First-principles data

| Formula | Space group | Theory | Result |
|---|---|---|---|
| SnN$_2$I$_2$ | C2/m | r²SCAN+rVV10 | hole density-of-states effective mass 7.1 mₑ; effective DOS N$_v$ (T = 300 K) 4.8e+20 cm⁻³; splitting of the top two valence bands 1.11 eV |
| AgCoCl4 | P2/c | r²SCAN+U+rVV10 | hole density-of-states effective mass 3.5 mₑ; effective DOS N$_v$ (T = 300 K) 1.7e+20 cm⁻³; splitting between the top valence band and the next same-spin band 0.09 eV |
| NbOCl$_2$ | C2 | r²SCAN+rVV10 | hole density-of-states effective mass 26 mₑ; effective DOS N$_v$ (T = 300 K) 3.4e+21 cm⁻³; splitting of the top two valence bands 1.82 eV |
| InFe$_2$Br$_6$Cl$_2$ | P1 | r²SCAN+U+rVV10 | hole density-of-states effective mass 6.8 mₑ; effective DOS N$_v$ (T = 300 K) 4.5e+20 cm⁻³; splitting between the top valence band and the next same-spin band 0.52 eV |
| Tl2TeOF4 | Cmcm | r²SCAN+rVV10 | hole density-of-states effective mass 2.9 mₑ; effective DOS N$_v$ (T = 300 K) 1.2e+20 cm⁻³; splitting of the top two valence bands 0.18 eV |
| ScPSe$_2$S$_2$ | P-1 | r²SCAN+rVV10 | hole density-of-states effective mass 2.6 mₑ; effective DOS N$_v$ (T = 300 K) 1e+20 cm⁻³; splitting of the top two valence bands 0.17 eV |
| Tl2CuI2F2 | P-1 | r²SCAN+rVV10 | hole density-of-states effective mass 2.2 mₑ; effective DOS N$_v$ (T = 300 K) 8e+19 cm⁻³; splitting between the top valence band and the next same-spin band 0.03 eV |
| Au$_2$CaGeSe$_4$ | I222 | r²SCAN+rVV10 | hole density-of-states effective mass 0.81 mₑ; effective DOS N$_v$ (T = 300 K) 1.8e+19 cm⁻³; splitting of the top two valence bands 0.59 eV |
| Sc$_2$BrCl$_3$ | C2/m | r²SCAN+rVV10 | hole density-of-states effective mass 4.5 mₑ; effective DOS N$_v$ (T = 300 K) 2.4e+20 cm⁻³; splitting between the top valence band and the next same-spin band 0.07 eV |
| Hg$_2$AsCl | Pmma | r²SCAN+rVV10 | hole density-of-states effective mass 0.63 mₑ; effective DOS N$_v$ (T = 300 K) 1.3e+19 cm⁻³; splitting of the top two valence bands 0.22 eV |
| VMg$_5$Cl$_{12}$ | C2/m | r²SCAN+U+rVV10 | hole density-of-states effective mass 13 mₑ; effective DOS N$_v$ (T = 300 K) 1.2e+21 cm⁻³; splitting between the top valence band and the next same-spin band 0.00 eV |
| C$_{10}$H$_8$CoN$_2$S$_2$ | C2/c | r²SCAN+rVV10 | hole density-of-states effective mass 7.5 mₑ; effective DOS N$_v$ (T = 300 K) 5.2e+20 cm⁻³; splitting between the top valence band and the next same-spin band 0.00 eV |
| DyTeI | Pmmn | r²SCAN+rVV10 | hole density-of-states effective mass 1.1 mₑ; effective DOS N$_v$ (T = 300 K) 3e+19 cm⁻³; splitting of the top two valence bands 0.13 eV |
| ScSe$_2$Br$_2$ | P-1 | r²SCAN+rVV10 | hole density-of-states effective mass 9.1 mₑ; effective DOS N$_v$ (T = 300 K) 6.9e+20 cm⁻³; splitting of the top two valence bands 0.36 eV |
| GaSe$_2$ | P-1 | r²SCAN+rVV10 | hole density-of-states effective mass 5.1 mₑ; effective DOS N$_v$ (T = 300 K) 2.8e+20 cm⁻³; splitting of the top two valence bands 0.96 eV |